With hybrid DFT (HSE06), we obtain for a neutral V_Se center in Sn4SeTe3 (No. 65) (supercell of 32 atoms) a calculated HOMO-LUMO gap of 0.105 eV.
Calculations on Cu2UP2O10 (No. 12) with HISS yield a calculated HOMO-LUMO gap of 5.008 eV and a largest single-site spin moment (m_max) of 0.814 μB.
Calculations on Mo substituting for In in zinc-blende InAs (F-43m) (1 in 16) with vdW-DF3-opt1 yield a calculated HOMO-LUMO gap of 0.000 eV.
With DFT (r2SCAN), we obtain for a Si_P center (site 2 of 3) in Ga4NP3 (No. 160) (1-in-12 replacement) (remark: doubtful: the moment doesn't fit the electron count, so bands are partly filled on this k-mesh) a calculated HOMO-LUMO gap of 0.000 eV.
Calculations on a neutral Ge vacancy in HfFe2Ge (Fm-3m) (32-atom cell) with DFT (r2SCAN) (remark: doubtful: the moment doesn't fit the electron count, so bands are partly filled on this k-mesh) yield a calculated HOMO-LUMO gap of 0.000 eV.
With WC, we obtain for a Ge_As center (site 1 of 3) in Ga4In2As5Sb (No. 5) (1-in-10 replacement) a calculated HOMO-LUMO gap of 0.000 eV.
Calculations on a Sb_Sn center (8-fold site) in Sn3Sr5 (No. 69) (1-in-12 replacement) with hybrid DFT (HSE06) yield a calculated HOMO-LUMO gap of 0.000 eV.
With hybrid DFT (HSE06), we obtain for a neutral H interstitial in Rb2MnF5 (P4/mmm) (32-atom cell) a calculated HOMO-LUMO gap of 0.000 eV.
Calculations on InGa6As4Sb3 (P1) with DFT (LDA) (remark: doubtful: the k-points may have missed a band edge, or a crossing of bands) yield a calculated HOMO-LUMO gap of 0.110 eV.
Calculations on Nb4AsP3 (No. 25) with DFT-PBEsol yield a calculated HOMO-LUMO gap of 0.000 eV.
With hybrid DFT (HSE06), we obtain for a Bi_Ni center in Ni3Cs2S4 (No. 194) (1-in-12 replacement) a calculated HOMO-LUMO gap of 0.000 eV.
With hybrid DFT (HSE06), we obtain for a P_O center (site 4 of 4) in GaInCu2O4 (No. 44) (1-in-16 replacement) a calculated HOMO-LUMO gap of 0.000 eV.
With DFT-PBEsol, we obtain for a Si_Se center (site 1 of 2) in Sc2Se3 (scandium(III) selenide) (No. 70) (1-in-24 replacement) a calculated HOMO-LUMO gap of 0.000 eV.
Calculations on an O_C center in Al2Nb3C (No. 213) (1-in-4 replacement) with DFT-PBEsol yield a calculated HOMO-LUMO gap of 0.000 eV.
Calculations on PbSnS2 (No. 47) with DFT-PBEsol yield a calculated HOMO-LUMO gap of 0.000 eV.
With BEEF-vdW, we obtain for a P_Se center (site 2 of 3) in SnPb3SSe3 (No. 25) (1-in-12 replacement) a calculated HOMO-LUMO gap of 0.000 eV.
With rev-vdW-DF2, we obtain for a Sb_Te center (site 1 of 3) in a sheet of Pt4S2Se3Te3 (1-in-6 replacement) a calculated HOMO-LUMO gap of 0.000 eV.